Computed values

formula & space group & functional & result \\
\hline
tetragonal ordered SrCu₂Sb₁.₅As₀.₅ & P4̄m2 & r2SCAN meta-GGA & average QTAIM atomic volume of Sr 19.1 Å^3; average QTAIM atomic volume of Cu 16.1 Å^3; average QTAIM atomic volume of Sb 29.2 Å^3; average QTAIM atomic volume of As 24.3 Å^3 \\
K4U5O15(TeO3)2 & P-1 & r2SCAN meta-GGA & average QTAIM atomic volume of K 19.8 Å^3; average QTAIM atomic volume of U 14.4 Å^3; average QTAIM atomic volume of Te 22.6 Å^3; average QTAIM atomic volume of O 16.5 Å^3 \\
rhombohedral Na₄La₃YTe₈ & R3̄m & r2SCAN+rVV10 & average QTAIM atomic volume of Na 10.3 Å^3; average QTAIM atomic volume of La 23.4 Å^3; average QTAIM atomic volume of Y 16.9 Å^3; average QTAIM atomic volume of Te 50.8 Å^3 \\
La3Rh2Zn2Si4 & Immm & r2SCAN meta-GGA & average QTAIM atomic volume of La 21.4 Å^3; average QTAIM atomic volume of Rh 23.6 Å^3; average QTAIM atomic volume of Zn 15.8 Å^3; average QTAIM atomic volume of Si 20.1 Å^3 \\
triclinic CoNb₃(PO₄)₆ & P1 & r2SCAN+U & average QTAIM atomic volume of Co 7.3 Å^3; average QTAIM atomic volume of Nb 8.8 Å^3; average QTAIM atomic volume of P 2.8 Å^3; average QTAIM atomic volume of O 16.3 Å^3 \\
orthorhombic Cr₆FeRh₅ & Immm & r2SCAN meta-GGA & average QTAIM atomic volume of Cr 10.8 Å^3; average QTAIM atomic volume of Fe 12.2 Å^3; average QTAIM atomic volume of Rh 17.1 Å^3 \\
triclinic LiClF & P1̄ & r2SCAN+rVV10 & average QTAIM atomic volume of Li 3.2 Å^3; average QTAIM atomic volume of Cl 28.6 Å^3; average QTAIM atomic volume of F 16.5 Å^3 \\
trigonal CoVAsO₆ & P3̄1c & r2SCAN+U & average QTAIM atomic volume of Co 9.4 Å^3; average QTAIM atomic volume of V 6.1 Å^3; average QTAIM atomic volume of As 5.7 Å^3; average QTAIM atomic volume of O 11.5 Å^3 \\
orthorhombic Ca₄N₂Te & Cmcm & r2SCAN meta-GGA & average QTAIM atomic volume of Ca 14.3 Å^3; average QTAIM atomic volume of N 23.5 Å^3; average QTAIM atomic volume of Te 44.5 Å^3 \\
hexagonal CeCu₂Al₃ & P6/mmm & r2SCAN meta-GGA & average QTAIM atomic volume of Ce 21.2 Å^3; average QTAIM atomic volume of Cu 20.0 Å^3; average QTAIM atomic volume of Al 13.9 Å^3 \\
tetragonal BaCu₄Zn₉ & I4/mcm & r2SCAN meta-GGA & average QTAIM atomic volume of Ba 24.8 Å^3; average QTAIM atomic volume of Cu 14.8 Å^3; average QTAIM atomic volume of Zn 14.7 Å^3 \\
tetragonal Ca₂Au₄AlSi₃ & P4̄m2 & r2SCAN meta-GGA & average QTAIM atomic volume of Ca 13.7 Å^3; average QTAIM atomic volume of Au 26.6 Å^3; average QTAIM atomic volume of Al 8.1 Å^3; average QTAIM atomic volume of Si 16.2 Å^3 \\
Cs2Rb2HgSb2 & R-3m & r2SCAN+rVV10 & average QTAIM atomic volume of Cs 45.5 Å^3; average QTAIM atomic volume of Rb 35.5 Å^3; average QTAIM atomic volume of Hg 39.9 Å^3; average QTAIM atomic volume of Sb 66.1 Å^3 \\
monoclinic Li₂₁Fe₄O₁₆ & C2 & r2SCAN+U & average QTAIM atomic volume of Li 3.0 Å^3; average QTAIM atomic volume of Fe 10.9 Å^3; average QTAIM atomic volume of O 17.6 Å^3 \\
monoclinic Rb₂AlPu₃O₁₂ & C2/m & r2SCAN+U & average QTAIM atomic volume of Rb 30.2 Å^3; average QTAIM atomic volume of Al 3.2 Å^3; average QTAIM atomic volume of Pu 13.6 Å^3; average QTAIM atomic volume of O 15.8 Å^3 \\
FeOF & P41212 & r2SCAN+U & average QTAIM atomic volume of Fe 7.8 Å^3; average QTAIM atomic volume of O 13.2 Å^3; average QTAIM atomic volume of F 12.4 Å^3 \\